Within DFT-r2SCAN, monoclinic RhGe13Si17P in Pm is found to have a B0 of 88 GPa.

Within DFT-r2SCAN, orthorhombic Al5GaNi6 in Cmmm is found to have a B0 of 177 GPa.

orthorhombic FeGdB4 in Pbam was studied in DFT-r2SCAN, where its B0 equals 192 GPa.

tetragonal WSi in P4/nmm was studied in DFT-r2SCAN, where its B0 equals 257 GPa.